Computed values

Task: estimate the r2SCAN+U+rVV10 result for trigonal CsMnSbCl6 [P312].
Answer: energy above hull (E_hull) 59 meV per atom, calculated density 2.87 g/cc and heat of formation with spin-orbit effects included -1.489 eV atom⁻¹